Computed values

formula & symmetry & system & functional & remark & result \\
\hline
trigonal HfS2 (0001) with a tetragonal Gd2BiO2 (101) overlayer & - & - & r2SCAN+rVV10 with HSE06 band edges & this method failed a lab check: a barrier's change between two metals on one substrate; 4f levels left out & electron barrier 0.233 eV; hole barrier 1.61 eV \\
Cl7Na3U & P1 & - & r2SCAN+U shifted to the HSE06 gap & - & onset of direct absorption at 1 per μm 3.76 eV; calculated onset above band gap 0.55 eV; onset of direct absorption at 10 per μm 5.13 eV; direct absorption at 589 nm 0.00 per μm; efficiency of an ideal solar cell 0.5 μm thick by direct absorption 0.9 % \\
Cs3PrPm2S6 & C2/m & - & r2SCAN+rVV10 & - & distance to the next valence band 0.00 eV \\
GaMgTe3 & P21/m & - & r2SCAN+rVV10 & - & elastic constant (C11) 60.7 GPa; elastic constant (C12) 33.6 GPa; elastic constant (C13) 8.5 GPa; elastic constant (C22) 56.9 GPa; elastic constant (C23) 8.1 GPa; elastic constant (C33) 48.4 GPa \\
alpha-FSY & P4/nmm & - & PBEsol & - & lowest optical phonon at the zone centre (negative if imaginary) 112.5 cm⁻¹ \\
Au2INa3 & P4/mmm & - & SevenNet-0 (machine-learned potential) & - & lowest optical phonon at the zone centre (negative if imaginary) 23.45 cm⁻¹ \\
cubic spinel In2O4Zn (100) & - & - & r2SCAN & - & surface energy 1.15 J/m2 \\
AgF4La & P4/mmm & - & HSE06 & - & volume 16.3 Å³/atom \\
Ca2Ni2V & C2/m & - & PBEsol & - & volume 18.9 Å³/atom \\
Cr2S3 & R-3c & - & r2SCAN & - & volume 17.1 Å³/atom \\
C8H26Br6O4S4Te & P-1 & - & r2SCAN+rVV10 & - & energy of formation -0.36 eV/atom \\
Ba3GeO5 & I4/mcm & - & r2SCAN & - & bulk modulus 78 GPa \\
LaPO4 & Cmcm & at 300 K & r2SCAN & - & frequency below which heat is carried (50%) 67 cm-1; frequency below which heat is carried (90%) 163 cm-1 \\
Ag3F8Mn & C222 & - & r2SCAN+U & - & electrons per atom (filled shells, Ag 4d) 9.7; band centre from the Fermi level (filled shells, Ag 4d) -1.88 eV; electrons per atom (filled shells, Mn 3d) 4.6; band centre from the Fermi level (filled shells, Mn 3d) -5.72 eV; electrons per atom (filled shells, F 2p) 5.6; band centre from the Fermi level (filled shells, F 2p) -4.45 eV \\
B2BeNa2O5 & C2/c & - & r2SCAN shifted to the HSE06 gap & - & refractive index at long wavelengths 1.54; electronic permittivity 2.38; refractive index at 589 nm 1.55; birefringence at long wavelengths 0.079; birefringence at 589 nm 0.082; Abbe number 74 \\
C3Ge2Si2Sn & P1 & (001)-plane biaxial strain: +2.4%, cell clamped out of plane & PBEsol & - & energy relative to the unstrained cell 15.69 meV/atom; mean in-plane stress, positive in tension 7.136 GPa \\